DFT results

With PBEsol+DMFT, we obtain for Sc2TaRu3Si3 (Amm2) a Sommerfeld constant of 7.587 mJ/(mol K²).
With PBEsol+DMFT, we obtain for the holmium nickel germanide HoNiGe<sub>2</sub> (#63) a Sommerfeld constant of 4.204 mJ/(mol K²).
Calculations on the lithium nickel silicide LiNi<sub>2</sub>Si (#225) with PBEsol+DMFT yield a Sommerfeld constant of 6.000 mJ/(mol K²).
Calculations on the calcium cobalt nickel germanide CaCoNiGe<sub>2</sub> (#119) (-2% equibiaxial strain in (001)) with PBEsol+DMFT yield a Sommerfeld constant of 12.980 mJ/(mol K²).
With PBEsol+DMFT, we obtain for orthorhombic IrV (under uniaxial strain of -1.5% in the [100] direction) a Sommerfeld constant of 4.796 mJ/(mol K²).
Calculations on intermetallic Ti<sub>4</sub>CuAg<sub>5</sub> (#38) with PBEsol+DMFT yield a Sommerfeld constant of 54.76 mJ/(mol K²).
With PBEsol+DMFT, we obtain for intermetallic TaNb<sub>3</sub>Mo<sub>3</sub>Al (#146) a Sommerfeld constant of 13.352 mJ/(mol K²).
Calculations on intermetallic Y<sub>5</sub>CoHg<sub>4</sub> (#123) with PBEsol+DMFT yield a Sommerfeld constant of 30.07 mJ/(mol K²).